Crystal & Theory & Cell volume V [Å³] & Number of formula units Z \\
\hline
Cu3Au-type Pd$_3$Sn & SCAN & 63.40 & 1 \\